Zr5Si3 (I4/mcm, no. 140) was studied in r2SCAN meta-GGA, where its conventional cell volume (32 atoms) equals 607.7 Å³ and its volume per atom equals 18.99 Å³. Dy9B5S21 (R3, no. 146) was studied in r2SCAN meta-GGA, where its unit cell volume (hexagonal axes, 210 atoms) equals 4108 Å³ and its volume per atom equals 19.56 Å³.